We ran r²SCAN on Al0.6P0.4O1.16N0.5 deposited on 4H-SiC (remark: a learned potential made the glass) and found that its density of the dielectric is 2.573 g/cm3 and its high-frequency dielectric constant of the insulator is 2.698.